According to r2SCAN, tetragonal AgZnPO₄ (#82) has a volume of the conventional unit cell of 189.5 Å³ and a number of formula units Z of 2. According to r²SCAN+rVV10, tetragonal Ba₂SrSiO (#123) has a volume of the conventional unit cell (5 atoms) of 143.8 Å³ and a volume per atom of 28.77 Å³. At the PBEsol level, tetragonal CaLi₂ (#139) shows a volume of the conventional unit cell of 162.7 Å³ and a number of atoms in the cell of 6. According to PET-OMat-S (machine-learned potential), monoclinic ordered Ge₀.₅Si₀.₅P (#8) has a volume of the conventional unit cell of 136.6 Å³ and a number of atoms in the cell of 8. At the PBE level, Ga5P3As2 (Cm) shows a volume of the conventional unit cell (20 atoms) of 440.0 Å³ and a volume per atom of 22.00 Å³. At the LDA level, MnIrRhSn (Pmmm) (remark: not the ground state) shows a volume of the conventional unit cell of 58.99 Å³ and a number of atoms in the cell of 4. At the LDA level, α-WC shows a volume of the conventional unit cell (Z = 1) of 20.29 Å³ and a volume per atom of 10.14 Å³. At the rVV10 level, hexagonal LaBr₃ shows a volume of the conventional unit cell of 253.9 Å³ and a number of atoms in the cell of 8. According to r²SCANh, tetragonal Mg₃ZnGa₈Sn₄N₁₆ (#119) has a volume of the conventional unit cell of 794.9 Å³ and a number of formula units Z of 2. According to r²SCAN+D4, orthorhombic LaAgSeCl₂ (#63) has a volume of the conventional unit cell (20 atoms) of 523.0 Å³. At the r2SCAN level, rhombohedral ScRh₃H₃ (#160) shows a volume of the conventional unit cell (hexagonal axes, 21 atoms) of 210.4 Å³. According to r2SCAN, trigonal ScGeO₃ (#162) has a volume of the conventional unit cell of 140.0 Å³ and a number of formula units Z of 2. According to r2SCAN, orthorhombic TiNi₆Al₆ (#71) has a volume of the conventional unit cell of 330.2 Å³ and a number of atoms in the cell of 26. At the PBEsol level, monoclinic Ca₂CoNi₃ (#12) shows a volume of the conventional unit cell (12 atoms) of 176.0 Å³. According to TM, orthorhombic Ta₂WMoP₄ (#25) has a volume of the conventional unit cell of 119.1 Å³ and a number of formula units Z of 1. At the r2SCAN level, orthorhombic LiGe₄P₃ (#38) shows a volume of the conventional unit cell (Z = 2) of 333.9 Å³ and a volume per atom of 20.87 Å³.